First-principles data

[DFT-PBEsol] trigonal GaBNSb in No. 156, +3.6% biaxial strain in the (0001) plane: ρ(300 K) = 59.4 micro-ohm cm
[DFT (r2SCAN)] orthorhombic V5B6 in No. 65: ρ(300 K) = 13.0 micro-ohm cm
[DFT (r2SCAN)] hexagonal TbNiAl in No. 189: ρ(300 K) = 47.0 micro-ohm cm
[PBEsol with spin–orbit coupling] hexagonal Hf6PtAl2 in No. 189: ρ(300 K) = 100.0 micro-ohm cm
[DFT-PBEsol] rhombohedral PdGaO2 in No. 166: ρ(300 K) = 4.5 micro-ohm cm
[DFT (r2SCAN)] Hf4AlC2Se in P-6m2: ρ(300 K) = 17.4 micro-ohm cm
[DFT-PBEsol] Ti6BSb2 in P-62m (remark: doubtful): ρ(300 K) = 54.8 micro-ohm cm
[DFT (r2SCAN)] tetragonal LaMg2Ag4 in No. 139, on the lattice of SrMg2Ag4: ρ(300 K) = 21.1 micro-ohm cm
[DFT (r2SCAN)] Hf2Au in I4/mmm: ρ(300 K) = 21.0 micro-ohm cm
[DFT (r2SCAN)] YRuZnSi2 in I-4m2: ρ(300 K) = 54.6 micro-ohm cm
[DFT (r2SCAN)] tetragonal Nb5S4 in No. 87: ρ(300 K) = 100.0 micro-ohm cm
[DFT (r2SCAN)] trigonal Ni2Ga2Al in No. 164: ρ(300 K) = 6.0 micro-ohm cm
[DFT (r2SCAN)] hexagonal Zr5Ge3 in No. 193: ρ(300 K) = 44.0 micro-ohm cm [measured: resistivity = 166 μΩ cm]
[DFT (r2SCAN)] tetragonal YCuSb2 in No. 129: ρ(300 K) = 21.0 micro-ohm cm
[PBEsol with spin–orbit coupling] NiAs-type PtSb in P63/mmc: ρ(300 K) = 20.0 micro-ohm cm
[DFT (r2SCAN)] tetragonal BaRhPdSn2 in No. 129: ρ(300 K) = 26.0 micro-ohm cm
[DFT (r2SCAN)] tetragonal SrCuO2, +3.6% uniaxial strain along [110], other dimensions held: ρ(300 K) = 16.4 micro-ohm cm
[DFT (r2SCAN)] Mo3Rh5 in Amm2: ρ(300 K) = 30.9 micro-ohm cm
[PBEsol with spin–orbit coupling] Zr5ZnSb3 in P63/mcm: ρ(300 K) = 51.0 micro-ohm cm
[DFT (r2SCAN)] tetragonal Ni2CuAl in No. 123: ρ(300 K) = 8.7 micro-ohm cm
[DFT (r2SCAN)] tetragonal ZrNbSi2As2 in No. 99: ρ(300 K) = 24.3 micro-ohm cm
[DFT (r2SCAN)] orthorhombic Hf3AlN in No. 63: ρ(300 K) = 30.0 micro-ohm cm
[DFT (r2SCAN)] tetragonal Pt5InSi in No. 123: ρ(300 K) = 16.0 micro-ohm cm
[DFT-PBEsol] TiIrRhGa in I-4m2: ρ(300 K) = 16.7 micro-ohm cm
[DFT (r2SCAN)] hexagonal MoRu5 in No. 189: ρ(300 K) = 15.2 micro-ohm cm
[DFT (r2SCAN)] hexagonal ScNiGe in No. 189: ρ(300 K) = 27.9 micro-ohm cm
[DFT (r2SCAN)] tetragonal NiCuZn2 in No. 123: ρ(300 K) = 5.1 micro-ohm cm
[DFT (r2SCAN)] cubic ThCu2In in No. 225: ρ(300 K) = 23.8 micro-ohm cm
[DFT (r2SCAN)] tetragonal ZnZr in No. 129: ρ(300 K) = 31.3 micro-ohm cm
[DFT (r2SCAN)] orthorhombic Ho2NiSn6 in No. 65: ρ(300 K) = 18.0 micro-ohm cm
[DFT-PBEsol] tetragonal YCu4Ga2 in No. 139: ρ(300 K) = 16.6 micro-ohm cm
[DFT (r2SCAN)] orthorhombic Nd3Cu4Sn2Ge2 in No. 71: ρ(300 K) = 22.6 micro-ohm cm